| crystal | space group | functional | density of states at the Fermi level [per eV per atom] |
|---|---|---|---|
| Rb3Pb4F12 | Im-3 | DFT-r2SCAN | 0.16 |
| PrNiIn4 | Cmcm | DFT-r2SCAN | 0.37 |
| LaMgIn4O8 | R3m | DFT-r2SCAN | 0.11 |
| Hf3FeIr2 | Cmmm | DFT-r2SCAN | 0.56 |
| SrCuGe | P-6m2 | DFT-r2SCAN | 0.59 |
| La2Pd4AuSb3 | P-4m2 | DFT-r2SCAN | 0.36 |
| V9Cu | Cmmm | DFT-r2SCAN | 1.29 |
| La5Si3 | I4/mcm | DFT-r2SCAN | 0.78 |
| Nb2Ru3Pd3 | Pmmm | DFT-r2SCAN | 0.67 |
| CaZnAl3 | I4mm | DFT-r2SCAN | 0.21 |
| In4Ga3Sn | Pc | DFT-r2SCAN | 0.42 |
| Hf2NbB6 | P6/mmm | DFT-r2SCAN | 0.20 |